Computed values

Calculations on cubic cesium tin chloride with PBE0 yield a formation energy of -1.5 eV/atom.
With DFT-PBEsol, we obtain for a slab model of the (100) surface of Ru$_3$CoAl$_4$ intermetallic (about 8 Å thick ({110} on the underlying cubic axes)) a density of states within about 0.2 eV of the Fermi level of 0.942 states/eV per atom.
With r²SCANh, we obtain for Be4SbAsN6 [Cm] a theoretical band gap of 3.9 eV.
With r²SCAN+U and HSE06, we obtain for CoIn$_2$GeO$_6$ [#146] an elastic constant (C15) of 3.3 GPa.
With r²SCAN+rVV10 shifted to the HSE06 gap, we obtain for MoO2(OH)2·H2O [Pc] a refractive index at long wavelengths of 1.93, an electronic permittivity of 3.73, a refractive index at 589 nm of 1.99, a birefringence at long wavelengths of 0.083, a birefringence at 589 nm of 0.093 and a Abbe number of 22. In the lab, MoO3(H2O)2 (sidwillite, P21/c) shows a refractive index of 2.21 (at 589 nm, middle principal value).
Calculations on the Mg$_{0.75}$Cd$_{0.25}$S/Zn$_{0.875}$Hg$_{0.125}$Se interface grown on GaAs(001) with HSE06 + spin-orbit coupling yield an electron barrier from the first layer into the second of -0.465 eV, a hole barrier from the first layer into the second of -1.393 eV, a theoretical first layer's gap of 3.705 eV and a theoretical second layer's gap of 1.847 eV.
Calculations on Li$_2$MgF$_4$ (lithium magnesium fluoride) [#227] with r²SCAN+rVV10 yield a formation energy of -3.4 eV/atom.
With DFT-r2SCAN, we obtain for Sc$_6$Fe$_2$Zn intermetallic [#71] a formation energy of -0.1 eV/atom.
With r²SCAN+rVV10, we obtain for Fm-3m Pt(111) on P4/mmm PdHg(110), fit 2 a work of separation of 2.92 J/m², a shortest distance across of 2.62 Å and a contact potential of 1.22 eV.
Calculations on Sc5GaTe4 [I4/m] (at 1 GPa) with DFT-r2SCAN yield a density of states within about 0.2 eV of the Fermi level of 0.479 states/eV per atom.
Calculations on p-type conduction in gallium vanadate [#63] with HSE06 + spin-orbit coupling yield a highest power factor over relaxation time (300 K) of 7.3 ×10¹⁰ W/(m K² s), a highest power factor over relaxation time (600 K) of 23 ×10¹⁰ W/(m K² s) and a highest power factor over relaxation time (900 K) of 35 ×10¹⁰ W/(m K² s).
Calculations on Pd$_2$In$_2$O$_7$ (palladium indium oxide) [#227] (at 600 K) with DFT-r2SCAN yield a frequency below which heat is carried (50%) of 56 cm-1 and a frequency below which heat is carried (90%) of 195 cm-1.
Calculations on conduction electrons in thallium fluoroberyllate [#62] with HSE06 + spin-orbit coupling yield a Seebeck coefficient at 600 K (doping 1e+18 per cm³) of -629 μV/K, a Seebeck coefficient at 600 K (doping 1e+19 per cm³) of -432 μV/K, a Seebeck coefficient at 600 K (doping 1e+20 per cm³) of -243 μV/K and a Seebeck coefficient at 600 K (doping 1e+21 per cm³) of -97 μV/K.
Calculations on Mg4In3Bi4 [Immm] with r²SCAN+rVV10 yield a theoretical band gap of 0.0 eV.
Calculations on Ti$_2$MnIr$_2$AgGa$_2$ [#115] with DFT-r2SCAN yield a resistivity times mean free path along worst axis of 44.0 ×10⁻¹⁶ Ω m².
Calculations on CoNiGe2Si2 [R-3m] with SevenNet-0 (machine-learned potential) (remark: without LO-TO splitting) yield a highest zone-center phonon frequency of 326 cm-1.